Calculated properties

CdSbAlS4 (I-4) | DFT-PBE | hole conductivity effective mass (directional harmonic mean) 0.739 m₀